Simulation summary

Q: What does r2SCAN+rVV10 give for orthorhombic CsBeScTe3 in Cmcm?
A: The calculated direct gap E_g^dir is 1.21 eV and the calculated band gap with SOC is 0.97 eV.

Q: What does HSE06 give for CsO3 in P21/c?
A: The calculated direct gap E_g^dir is 3.36 eV.

Q: What does HSE06 give for rhombohedral Mg2InOsO6 in R3?
A: The calculated direct gap E_g^dir is 2.61 eV.

Task: estimate the HSE06 result for triclinic C10H7N3 in P-1.
Answer: calculated direct gap E_g^dir 3.47 eV and calculated band gap with SOC 3.47 eV

Task: estimate the HSE06 result for monoclinic Ca3Ce2ThAs6 in C2/m.
Answer: calculated direct gap E_g^dir 1.16 eV, calculated band gap with SOC 0.88 eV and calculated minimum direct band gap with spin-orbit coupling 0.98 eV

Q: What does r2SCAN+D4 give for rhombohedral arsenic triiodide in R-3?
A: The calculated direct gap E_g^dir is 2.46 eV.

Task: estimate the HSE06 result for tetragonal Ag2HgO2 in P43212.
Answer: calculated direct gap E_g^dir 1.39 eV

Task: estimate the HSE06 result for triclinic C16H24B2P2 in P-1.
Answer: calculated direct gap E_g^dir 5.04 eV and calculated band gap with SOC 5.00 eV

Task: estimate the HSE06 result for monoclinic RbAuZrS3 in P21/m.
Answer: calculated direct gap E_g^dir 0.58 eV, calculated band gap with SOC 0.62 eV and calculated minimum direct band gap with spin-orbit coupling 0.65 eV

Q: What does HSE06 give for orthorhombic ZrSn3F10 in Cmcm?
A: The calculated direct gap E_g^dir is 5.15 eV, the calculated band gap with SOC is 5.09 eV and the calculated minimum direct band gap with spin-orbit coupling is 5.12 eV.

Q: What does r2SCAN give for CaBiIn2O6 in R3?
A: The calculated direct gap E_g^dir is 0.56 eV and the calculated band gap with SOC is 0.17 eV.

Q: What does HSE06 give for orthorhombic NaAg3O2 in Ibam?
A: The calculated direct gap E_g^dir is 1.78 eV, the density ρ is 6.44 g/cm3 and the energy above the convex hull of competing phases is -16 meV per atom.

Task: estimate the HSE06 result for NOTT-400 (C16H8O10Sc2).
Answer: calculated direct gap E_g^dir 4.05 eV and calculated band gap with SOC 4.05 eV

Q: What does r2SCAN+rVV10 give for C11H8Cl4N3ORe in P-1?
A: The calculated direct gap E_g^dir is 1.29 eV and the calculated band gap with SOC is 1.21 eV.

Q: What does HSE06 give for tetragonal ordered BeSe0.8S0.2 in I-4?
A: The calculated direct gap E_g^dir is 4.07 eV.

Q: What does HSE06 give for TbAl3(BO3)4 in R32 (remark: 4f levels left out)?
A: The calculated direct gap E_g^dir is 7.48 eV.

Task: estimate the r2SCAN result for rhombohedral Sm6IrO12 in R-3 (remark: 4f levels left out).
Answer: calculated direct gap E_g^dir 1.08 eV and calculated band gap with SOC 0.91 eV

Q: What does B3LYP give for RbAuCl4 in C2/c?
A: The calculated direct gap E_g^dir is 3.53 eV.

Task: estimate the HSE06 result for Cs2Ag2ZrS4 in C222.
Answer: calculated direct gap E_g^dir 3.64 eV and calculated band gap with SOC 3.07 eV

Task: estimate the HSE06 result for rhombohedral InCrO3 in R-3.
Answer: calculated direct gap E_g^dir 3.89 eV

Q: What does HSE06 give for orthorhombic ordered SrTe0.5Se2.5 in P21212?
A: The calculated direct gap E_g^dir is 0.57 eV, the calculated band gap with SOC is 0.29 eV and the calculated minimum direct band gap with spin-orbit coupling is 0.51 eV.

Task: estimate the HSE06 result for orthorhombic CaBeB14 in Imma.
Answer: calculated direct gap E_g^dir 1.97 eV and calculated band gap with SOC 1.42 eV

Q: What does HSE06 give for AgBeGaTe3 in Cc?
A: The calculated direct gap E_g^dir is 2.18 eV and the calculated band gap with SOC is 1.53 eV.

In experiments on LiGaTe2 (chalcopyrite, I-42d), the band gap is 2.31 eV and the band gap is 2.41 eV (single crystal, 298 K).
Q: What does r2SCANh give for orthorhombic lithium gallium telluride in Pna21?
A: The calculated direct gap E_g^dir is 2.73 eV, the calculated band gap with SOC is 2.20 eV, the density ρ is 4.59 g/cm3 and the energy above the convex hull of competing phases is -29 meV per atom.